DFT results

monoclinic ZrTi4Sn3O16 (Pc) was studied in HSE06, on the structure from r²SCAN, where its HSE06 electronic dielectric constant equals 4.72.

The (101) surface of Ti3MoCu2 (P4/mmm) (11.8 Å film) was studied in PBEsol, where its E_surf equals 2.48 J m⁻².

Within r2SCAN, trigonal BiPdSnO6 (P-31c) is found to have a shear modulus of 71.2 GPa, a Young's modulus of 184 GPa, a Poisson's ratio ν of 0.29, a D_calc of 7.74 g cm⁻³, an inverse volume compressibility of 143 GPa and an elastic anisotropy (universal index) of 0.54.

C21H15FO (C2) was studied in r²SCAN+rVV10 shifted to the HSE06 gap, where its b-axis refractive index at 589 nm equals 1.80, its n (λ = 589 nm, E at 33° to c) equals 1.85 and its refractive index at 589 nm for light polarized at 53° to a equals 2.26.

A platinum self-interstitial in 1T-platinum disulfide (P-3m1) (under the most favorable growth conditions for the defect) was studied in r²SCAN+rVV10 with HSE06 band edges, where its defect formation energy with E_F halfway between the VBM and CBM equals 2.62 eV.

MgF2 (110) [P42/mnm] grown on AlGaN2 (010) [Pmc21] [wurtzite (10-10)] was studied in r²SCAN+rVV10, where its work of interfacial separation equals 1.07 J m⁻², its minimum distance across the interface d_min equals 1.91 angstrom and its interface dipole barrier equals 0.554 eV.

rhombohedral nickel carbonate (R-3c) was studied in PBEsol (remark: not the ground state), where its electron effective mass equals 2.50 m_e.

Within r2SCAN, monoclinic Li2ErYSe4 (P2/m) is found to have a density of states effective mass for electrons of 0.94 m_e, an electron effective density of states (Nc) at 300 K of 2.3e+19 per cm³, an energy distance from the lowest conduction band to the next of 0.02 eV, a hole effective mass m_p* of 0.78 m_e, a valence band DOS mass of 2.2 m_e and a N_V (300 K) of 8e+19 per cm³.